- monoclinic Ag1 O3 Ta1 [C2/m]: r2SCAN shortest Ta nearest-neighbour distance 1.831 Å, longest Ta bond length in the first coordination shell 2.229 Å